{"formula": "Ta2CN", "sg": "P3m1", "xc": "PET-MAD-S 1.6 (machine-learned potential)", "unit cell volume (Z = 1) [Å³]": 54.16}
{"formula": "Ba2ZnS3", "sg": "Pnma", "xc": "DFT (r2SCAN)", "unit cell volume (Z = 4) [Å³]": 645.8}
{"formula": "TaVIr2O8", "sg": "Immm", "xc": "hybrid DFT (HSE06)", "unit cell volume (Z = 2) [Å³]": 256.7, "volume per atom [Å³]": 10.69}
{"formula": "MnFe3Ge2", "sg": "Amm2", "xc": "DFT (r2SCAN)", "unit cell volume (36 atoms) [Å³]": 461.2}
{"formula": "BaSr2Y", "sg": "P4/mmm", "xc": "MACE-MPA-0 (machine-learned potential)", "unit cell volume [Å³]": 196.6, "number of formula units Z": 1, "volume per atom [Å³]": 49.16}
{"formula": "TmEu2Ir3Ga8", "sg": "Immm", "xc": "PBE+U", "unit cell volume (Z = 2) [Å³]": 534.5}
{"formula": "rutile stannic oxide", "sg": "P42/mnm", "xc": "DFT (r2SCAN)", "unit cell volume [Å³]": 72.87, "number of atoms in the cell": 6}
{"formula": "CO2 (carbon dioxide)", "sg": "Pbcn", "xc": "r2SCAN+rVV10", "remark": "doubtful", "unit cell volume (12 atoms) [Å³]": 165.1}
{"formula": "Rh2Ir7C", "sg": "P-6m2", "xc": "DFT (r2SCAN)", "unit cell volume (Z = 1) [Å³]": 133.4}
{"formula": "HfCoSi", "sg": "Pnma", "xc": "DFT (PBEsol)", "unit cell volume (12 atoms) [Å³]": 168.3, "volume per atom [Å³]": 14.02}
{"formula": "orthorhombic silicon diselenide", "xc": "vdW-DF3-opt2", "unit cell volume [Å³]": 327.0, "number of atoms in the cell": 12}
{"formula": "Ca2RuIn", "sg": "Immm", "xc": "DFT (r2SCAN)", "unit cell volume (8 atoms) [Å³]": 231.8}
{"formula": "PbCdSn2SeS3", "sg": "Cm", "xc": "PET-MAD-S 1.6 (machine-learned potential)", "unit cell volume [Å³]": 400.2, "number of atoms in the cell": 16, "volume per atom [Å³]": 25.01}
{"formula": "ordered NiGe0.5Si0.5", "sg": "P21/m", "xc": "DFT (PBE)", "unit cell volume (8 atoms) [Å³]": 103.8, "volume per atom [Å³]": 12.98}
{"formula": "CrSnO4", "sg": "Cmmm", "xc": "DFT (PBEsol)", "unit cell volume (12 atoms) [Å³]": 129.5}
{"formula": "PdNiSi2", "sg": "Pmn21", "xc": "PET-OMat-S (machine-learned potential)", "unit cell volume [Å³]": 109.1, "number of atoms in the cell": 8}
{"formula": "KMgBe3F9", "sg": "P63", "xc": "r2SCAN0", "unit cell volume [Å³]": 367.4, "number of formula units Z": 2}
{"formula": "Al2BAs2Sb", "sg": "Imm2", "xc": "PET-OMat-S+D3(BJ) (machine-learned potential)", "unit cell volume [Å³]": 254.3, "number of formula units Z": 2}
{"formula": "CoAgAl2", "sg": "P4/mmm", "xc": "DFT (r2SCAN)", "unit cell volume (4 atoms) [Å³]": 55.17, "volume per atom [Å³]": 13.79}
{"formula": "ZnSn2GeO4", "sg": "Cm", "xc": "DFT (PBE)", "unit cell volume [Å³]": 273.1, "number of formula units Z": 2, "volume per atom [Å³]": 17.07}
{"formula": "Co3SiGe2", "sg": "P-3m1", "xc": "DFT (r2SCAN)", "unit cell volume [Å³]": 69.73, "number of atoms in the cell": 6, "volume per atom [Å³]": 11.62}
{"formula": "RhPt2Al4", "sg": "R-3m", "xc": "DFT (r2SCAN)", "unit cell volume (hexagonal axes) [Å³]": 316.9, "number of atoms in the cell": 21, "volume per atom [Å³]": 15.09}
{"formula": "Ge4TeSe3", "sg": "R3m", "xc": "r2SCAN+rVV10", "unit cell volume (hexagonal axes) [Å³]": 587.3, "number of formula units Z": 3, "volume per atom [Å³]": 24.47}
{"formula": "MgZrPdAg", "sg": "F-43m", "xc": "r2SCAN+SOC", "unit cell volume (16 atoms) [Å³]": 289.9, "volume per atom [Å³]": 18.12}
{"formula": "SrPtSb-type BaPtAs", "xc": "r2SCAN+rVV10", "unit cell volume (Z = 1) [Å³]": 76.95}
{"formula": "Nb3Cu", "sg": "P4/nmm", "xc": "DFT (r2SCAN)", "unit cell volume [Å³]": 132.4, "number of atoms in the cell": 8}
{"formula": "Mn6SiGe2", "sg": "P-62m", "xc": "DFT (r2SCAN)", "unit cell volume (Z = 1) [Å³]": 123.7}
{"formula": "Ga3GeTe2", "sg": "R3m", "xc": "r2SCAN+rVV10", "unit cell volume (hexagonal axes) [Å³]": 495.9, "number of atoms in the cell": 18}
{"formula": "RbAuCl2", "sg": "I-42m", "xc": "r2SCAN+rVV10", "unit cell volume (16 atoms) [Å³]": 462.1}
{"formula": "W2AlGe3", "sg": "Amm2", "xc": "DFT (PBEsol)", "unit cell volume [Å³]": 178.4, "number of atoms in the cell": 12, "volume per atom [Å³]": 14.87}
{"formula": "Sr2HfGeO6", "sg": "Fm-3m", "xc": "r2SCAN+rVV10", "unit cell volume [Å³]": 488.8, "number of formula units Z": 4}
{"formula": "K4Sn4As2SbP", "sg": "Cm", "xc": "DFT (PBEsol)", "unit cell volume [Å³]": 754.7, "number of atoms in the cell": 24}